Simulation summary

crystal & space group & functional & remark & result \\
\hline
perovskite MnTiO$_3$ & - & r²SCAN+U & - & net magnetic moment μ 0.00 μ_B/atom \\
Pu4LaCo3 & I4/mcm & BEEF-vdW & doubtful & heat of formation -0.05 eV atom⁻¹ \\